Simulation summary

crystal	symmetry	theory	result
Cd4Hg2S5Se	P3m1	GGA-PBEsol	formation energy -0.47 eV per atom
SrLaRh₄	F4̄3m	r²SCAN	absorption of a small sphere in water (400 to 700 nm) 17 μm²/μm³; absorption of a small sphere in water (700 to 1350 nm) 3.2 μm²/μm³
Nb₃W₂Mo₄	P3̄m1	r²SCAN	formation energy -0.10 eV per atom
AgCu₂F₈	P2₁/c	r²SCAN	elastic constant (C44) 11.2 GPa; elastic constant (C55) 7.0 GPa; elastic constant (C66) 19.2 GPa; elastic constant (C15) -4.1 GPa; elastic constant (C25) 1.4 GPa; elastic constant (C35) 4.4 GPa